r²SCAN predicts that AsHf2PS2 (No. 44) has a second-order elastic constant C11 of 198 GPa, a second-order elastic constant C12 of 71.7 GPa, a second-order elastic constant C13 of 42.9 GPa, a second-order elastic constant C22 of 221 GPa, a second-order elastic constant C23 of 58.3 GPa and a second-order elastic constant C33 of 330 GPa. r²SCAN predicts that PdSrZn3 (No. 63) has a second-order elastic constant C44 of 24.2 GPa, a second-order elastic constant C55 of 31.9 GPa and a second-order elastic constant C66 of 25.0 GPa. r2SCAN+U gives Ag2CrF5 (No. 71) a second-order elastic constant C11 of 214 GPa, a second-order elastic constant C12 of 73.0 GPa, a second-order elastic constant C13 of 36.2 GPa, a second-order elastic constant C22 of 109 GPa, a second-order elastic constant C23 of 34.8 GPa and a second-order elastic constant C33 of 82.1 GPa. r²SCAN gives RbCO3 (C2/c) a second-order elastic constant C46 of -0.8 GPa. r2SCAN+U predicts that LaNiO3 (No. 127) has a second-order elastic constant C11 of 316 GPa, a second-order elastic constant C12 of 131 GPa, a second-order elastic constant C13 of 108 GPa, a second-order elastic constant C33 of 295 GPa, a second-order elastic constant C44 of 91.0 GPa and a second-order elastic constant C66 of 104 GPa. r2SCAN+U gives nickel(II) selenate (No. 15) a second-order elastic constant C44 of 12.1 GPa, a second-order elastic constant C55 of 41.5 GPa, a second-order elastic constant C66 of 28.4 GPa, a second-order elastic constant C15 of -14.8 GPa, a second-order elastic constant C25 of 17.4 GPa and a second-order elastic constant C35 of -2.3 GPa. r²SCAN gives Pd4Pt5Rh (No. 123) a second-order elastic constant C11 of 361 GPa, a second-order elastic constant C12 of 142 GPa, a second-order elastic constant C13 of 188 GPa, a second-order elastic constant C33 of 283 GPa, a second-order elastic constant C44 of 85.9 GPa and a second-order elastic constant C66 of 44.6 GPa. r²SCAN gives Na5GeP3 (P21/c) a second-order elastic constant C11 of 62.2 GPa, a second-order elastic constant C12 of 19.2 GPa, a second-order elastic constant C13 of 26.3 GPa, a second-order elastic constant C22 of 49.8 GPa, a second-order elastic constant C23 of 21.3 GPa and a second-order elastic constant C33 of 53.5 GPa. r2SCAN+U predicts that GaAl2VO6 (R3) has a second-order elastic constant C15 of -1.3 GPa. r²SCAN predicts that Ge3O8Sr2 (No. 14) has a second-order elastic constant C11 of 94.6 GPa, a second-order elastic constant C12 of 32.4 GPa, a second-order elastic constant C13 of 51.0 GPa, a second-order elastic constant C22 of 61.6 GPa, a second-order elastic constant C23 of 50.0 GPa and a second-order elastic constant C33 of 132 GPa. r²SCAN predicts that Fe5Ni (No. 123) (remark: elastically unstable) has a second-order elastic constant C11 of 316 GPa, a second-order elastic constant C12 of 61.6 GPa, a second-order elastic constant C13 of 136 GPa, a second-order elastic constant C33 of 271 GPa, a second-order elastic constant C44 of 65.5 GPa and a second-order elastic constant C66 of -16.4 GPa. r²SCAN gives Gd2HfO5 (No. 63) a second-order elastic constant C44 of 58.4 GPa, a second-order elastic constant C55 of 60.8 GPa and a second-order elastic constant C66 of 12.0 GPa. r2SCAN+rVV10 gives sodium yttrium bromide (No. 14) a second-order elastic constant C46 of -0.3 GPa. r2SCAN+rVV10 predicts that Hg2SiF5 (Cm) has a second-order elastic constant C46 of 2.6 GPa. r²SCAN predicts that Zr3Mn (Cmcm) has a second-order elastic constant C44 of 40.7 GPa, a second-order elastic constant C55 of 30.3 GPa and a second-order elastic constant C66 of 26.6 GPa. r²SCAN predicts that GaNi4Si3Y2 (No. 115) has a second-order elastic constant C11 of 243 GPa, a second-order elastic constant C12 of 69.7 GPa, a second-order elastic constant C13 of 115 GPa, a second-order elastic constant C33 of 217 GPa, a second-order elastic constant C44 of 84.0 GPa and a second-order elastic constant C66 of 51.9 GPa. r2SCAN+rVV10 gives GeSSb (No. 12) a second-order elastic constant C11 of 47.4 GPa, a second-order elastic constant C12 of 7.5 GPa, a second-order elastic constant C13 of 14.0 GPa, a second-order elastic constant C22 of 152 GPa, a second-order elastic constant C23 of 7.6 GPa and a second-order elastic constant C33 of 34.8 GPa. r²SCAN predicts that HfZr2In (P4/mmm) has a second-order elastic constant C11 of 153 GPa, a second-order elastic constant C12 of 75.6 GPa, a second-order elastic constant C13 of 79.5 GPa, a second-order elastic constant C33 of 153 GPa, a second-order elastic constant C44 of 82.4 GPa and a second-order elastic constant C66 of 72.3 GPa. r2SCAN+U gives MnO8Sr4Ti (No. 65) a second-order elastic constant C11 of 265 GPa, a second-order elastic constant C12 of 80.1 GPa, a second-order elastic constant C13 of 75.9 GPa, a second-order elastic constant C22 of 249 GPa, a second-order elastic constant C23 of 79.2 GPa and a second-order elastic constant C33 of 265 GPa. r2SCAN+U gives vanadyl difluoride (No. 1) a second-order elastic constant C11 of 75.3 GPa, a second-order elastic constant C12 of -31.3 GPa, a second-order elastic constant C13 of 22.6 GPa, a second-order elastic constant C22 of 82.0 GPa, a second-order elastic constant C23 of 30.1 GPa and a second-order elastic constant C33 of 131 GPa. r2SCAN+rVV10 predicts that ZnIn2SeS3 (P2/m) has a second-order elastic constant C46 of -2.4 GPa. r²SCAN predicts that Fe2VSi (Fm-3m) has a second-order elastic constant C11 of 351 GPa, a second-order elastic constant C12 of 138 GPa and a second-order elastic constant C44 of 151 GPa. r²SCAN gives CaLaMgAl2Si3O12(OH) (P21/m) a second-order elastic constant C44 of 65.7 GPa, a second-order elastic constant C55 of 69.1 GPa, a second-order elastic constant C66 of 96.3 GPa, a second-order elastic constant C15 of 25.8 GPa, a second-order elastic constant C25 of 5.7 GPa and a second-order elastic constant C35 of 23.0 GPa. r²SCAN predicts that Mg3InSn2 (Cmmm) has a second-order elastic constant C44 of 10.9 GPa, a second-order elastic constant C55 of 11.6 GPa and a second-order elastic constant C66 of 17.3 GPa.